With DFT (r2SCAN), we obtain for OsAg$_6$F$_{12}$ (R-3) an asymmetry parameter η of the Ag EFG tensor of 0.79.

Calculations on PtRhFeW (I-4m2) with DFT (r2SCAN) yield an asymmetry parameter η of the W EFG tensor of 0.00, a principal EFG component V$_{zz}$ at the Fe site of 3.50 ×10²¹ V/m², an asymmetry parameter η of the Fe EFG tensor of 0.00, a principal EFG component V$_{zz}$ at the Rh site of -1.16 ×10²¹ V/m² and an asymmetry parameter η of the Rh EFG tensor of 0.00.